Calculated properties

| Compound | Space group | Theory | Total magnon bandwidth W_mag [meV] |
|---|---|---|---|
| Ag3MnI2F6 | C2/m | DFT-r2SCAN | 7.0 |